{"formula": "magnesium selenate", "sg": "Cmce, no. 64", "xc": "r²SCAN shifted to the HSE06 gap", "refractive index at 589 nm (along a)": 1.71, "refractive index at 589 nm (along b)": 1.74, "refractive index at 589 nm (along c)": 1.82}